Boltzmann equation in PET-OMat, on a structure that the potential relaxed and DFT didn't gives FeBaN₃ (Cmcm, no. 63) (temperature: 300) an isotropic average of the lattice thermal conductivity κl at 300 K from MLP-based BTE calculations of 4.34 W m-1 K-1, a MLIP-BTE lattice thermal conductivity κL in the best-conducting direction at 300 K of 6.15 W m-1 K-1, a MLIP-BTE phonon thermal conductivity at 300 K, minimised over all directions of 2.57 W m-1 K-1, a max/min LTC anisotropy at 300 K (MLIP-BTE) of 2.39, a mean phonon thermal conductivity κph at 300 K for isotopically pure material (Boltzmann transport, machine-learned force field) of 4.36 W m-1 K-1 and a mean relative phonon linewidth at 300 K (BTE, machine-learning potential) of 2.10 %.

DFT-r2SCAN predicts that caesium hexafluorophosphate (CsPF₆) (R3̄m, no. 166) has a calculated lowest direct bandgap of 8.63 eV.

r2SCAN + SOC predicts that free holes in InNa₃Cl₆ (P3̄1c, no. 163) (remark: The holes are so heavy that they may hop rather than move in bands, which the calculation assumes) has a thermopower at 300 K for a doping level of 1e+18 cm⁻³ of 802 μV/K, a thermopower at 300 K for a doping level of 1e+19 cm⁻³ of 604 μV/K, a thermopower at 300 K for a doping level of 1e+20 cm⁻³ of 405 μV/K and a thermopower at 300 K for a doping level of 1e+21 cm⁻³ of 205 μV/K.

DFT-PBEsol predicts that a neutral titanium vacancy in TiZr₂C₃ (I4/mmm, no. 139) (30-atom cell, from the pure elements) has an E_form of 8.80 eV.

DFT (LDA) gives Ge₂N₂O (Cmc2₁, no. 36) (+2% uniaxial strain along [010]) a calculated band gap of 2.93 eV.

DFT-HSE06 gives Gd3YO6 (R-3) a calculated lowest direct bandgap of 5.52 eV and a calculated Eg (with SOC) of 5.51 eV.

DFT-r2SCAN gives KLiNd2Mo4O16 (C2/c) an effective electron mass in the b direction of 9.5 m_e and an electron effective mass me* at 2° from a of 13 m_e.

DFT-r2SCAN predicts that Ga₅PtRu₄ (P4/mmm, no. 123) has a plasma energy of 5.66 eV, a Fermi-surface rms average of vF of 5.06 ×10⁵ m/s, a figure of merit ρ0λ of 9.61 ×10⁻¹⁶ Ω m², an ωp,min of 4.31 eV, a maximum Drude plasma frequency of 6.22 eV and a ρλ product along the best axis of 7.72 ×10⁻¹⁶ Ω m².

DFT-r2SCAN predicts that the Sb 3d core level of Bi3SbTe6 (R-3m) (reference: antimony, in space group 166) has an electron binding energy with the valence band edge Ev taken as zero of 528.54 eV, a core-electron binding energy shift (ΔCEBE) of 0.34 eV, a core-level shift excluding final-state screening of 0.05 eV and a screening contribution to ΔEB of 0.30 eV.

DFT-r2SCAN gives FeY₃Sr (Pm3̄m, no. 221) a formation energy from the elements of 0.19 eV/atom.

DFT-r2SCAN gives AlTaO4 (Cmmm) a me* of 0.96 m_e.

HSE06 + SOC gives electrons in Ba5Bi2OSe (P4/mmm) a max. power factor/τ (T = 300 K) of 7.0 ×10¹⁰ W/(m K² s), a max. power factor/τ (T = 600 K) of 21 ×10¹⁰ W/(m K² s) and a max. power factor/τ (T = 900 K) of 37 ×10¹⁰ W/(m K² s).

In the lab, unstrained CaO (Fm-3m) shows a band gap of 6.9 eV (direct, optical). WC predicts that rock-salt CaO (Fm-3m) (+1.2% uniaxial strain along [110]) has a calculated band gap of 3.53 eV.

DFT-r2SCAN predicts that Ga₆Mg₂La (P6/mmm, no. 191) has a real part of the relative permittivity at 633 nm of 3.6 and an absorptive part ε2 of the complex permittivity for 633 nm light of 28.

DFT-PBEsol gives Bi₂Cd₄O (I4/mmm, no. 139) (on the lattice of Ca4Bi2O) a N(E) within ~0.2 eV of EF of 0.424 states/eV per atom.

DFT-PBEsol predicts that open-framework elemental silicon (Si24) (-0.8% uniaxial strain along [010]) has an elastic strain energy of 0.781 meV atom⁻¹ and a uniaxial stress (tension positive) of -1.420 GPa.